First-principles data

formula	symmetry	functional	result
GdGeSbO6	No. 149	PBEsol, harmonic	highest phonon frequency calculated with PBEsol 708 1/cm; largest imaginary phonon frequency from PBEsol (shown as negative, 0 if none) 0 1/cm; softest optical mode frequency at q = 0 in GGA-PBEsol (negative if unstable) 131 1/cm; constant-volume heat capacity at 298 K (PBEsol, harmonic approximation) 168.3 J/(mol K)
WGe2	I4/mmm	PBEsol, harmonic	highest phonon frequency calculated with PBEsol 270 1/cm; largest imaginary phonon frequency from PBEsol (shown as negative, 0 if none) 0 1/cm; softest optical mode frequency at q = 0 in GGA-PBEsol (negative if unstable) 169 1/cm; constant-volume heat capacity at 298 K (PBEsol, harmonic approximation) 70.2 J/(mol K); phonon band centre of the Ge sublattice (DFT-PBEsol) 193 1/cm; PBEsol rms displacement of Ge along one axis at 298 K 0.061 Å
SrAg2Ge2	No. 139	PBEsol, harmonic	highest phonon frequency calculated with PBEsol 237 1/cm; largest imaginary phonon frequency from PBEsol (shown as negative, 0 if none) 0 1/cm; softest optical mode frequency at q = 0 in GGA-PBEsol (negative if unstable) 58 1/cm; constant-volume heat capacity at 298 K (PBEsol, harmonic approximation) 121.0 J/(mol K); phonon band centre of the Ge sublattice (DFT-PBEsol) 150 1/cm; PBEsol rms displacement of Ge along one axis at 298 K 0.100 Å
ThZn4	No. 139	PBEsol, harmonic	highest phonon frequency calculated with PBEsol 249 1/cm; largest imaginary phonon frequency from PBEsol (shown as negative, 0 if none) 0 1/cm; softest optical mode frequency at q = 0 in GGA-PBEsol (negative if unstable) 67 1/cm; constant-volume heat capacity at 298 K (PBEsol, harmonic approximation) 119.5 J/(mol K); phonon band centre of the Zn sublattice (DFT-PBEsol) 148 1/cm; PBEsol rms displacement of Zn along one axis at 298 K 0.107 Å
RaZnPF	No. 129	PBEsol, harmonic	highest phonon frequency calculated with PBEsol 325 1/cm; largest imaginary phonon frequency from PBEsol (shown as negative, 0 if none) 0 1/cm; softest optical mode frequency at q = 0 in GGA-PBEsol (negative if unstable) 62 1/cm; constant-volume heat capacity at 298 K (PBEsol, harmonic approximation) 93.6 J/(mol K); phonon band centre of the Zn sublattice (DFT-PBEsol) 128 1/cm; PBEsol rms displacement of Zn along one axis at 298 K 0.103 Å
MnPu2N3	No. 71	PBEsol, harmonic	highest phonon frequency calculated with PBEsol 839 1/cm; largest imaginary phonon frequency from PBEsol (shown as negative, 0 if none) 0 1/cm; softest optical mode frequency at q = 0 in GGA-PBEsol (negative if unstable) 99 1/cm; constant-volume heat capacity at 298 K (PBEsol, harmonic approximation) 123.0 J/(mol K)
TlSmS2	R-3m	PBEsol, harmonic	highest phonon frequency calculated with PBEsol 273 1/cm; largest imaginary phonon frequency from PBEsol (shown as negative, 0 if none) 0 1/cm; lowest zone-centre optic phonon frequency in PBEsol (negative values denote imaginary modes) 45 1/cm; constant-volume heat capacity at 298 K (PBEsol, harmonic approximation) 95.2 J/(mol K); phonon band centre of the Tl sublattice (DFT-PBEsol) 43 1/cm; PBEsol rms displacement of Tl along one axis at 298 K 0.150 Å
K4ZnP2	R-3m	PBEsol, harmonic	highest phonon frequency calculated with PBEsol 438 1/cm; largest imaginary phonon frequency from PBEsol (shown as negative, 0 if none) 0 1/cm; lowest zone-centre optic phonon frequency in PBEsol (negative values denote imaginary modes) 53 1/cm; constant-volume heat capacity at 298 K (PBEsol, harmonic approximation) 166.6 J/(mol K); phonon band centre of the K sublattice (DFT-PBEsol) 99 1/cm; PBEsol rms displacement of K along one axis at 298 K 0.178 Å
Ba4BiAsO	No. 107	PBEsol, harmonic	highest phonon frequency calculated with PBEsol 349 1/cm; largest imaginary phonon frequency from PBEsol (shown as negative, 0 if none) 0 1/cm; lowest zone-centre optic phonon frequency in PBEsol (negative values denote imaginary modes) 38 1/cm; constant-volume heat capacity at 298 K (PBEsol, harmonic approximation) 169.4 J/(mol K); phonon band centre of the Ba sublattice (DFT-PBEsol) 75 1/cm; PBEsol rms displacement of Ba along one axis at 298 K 0.146 Å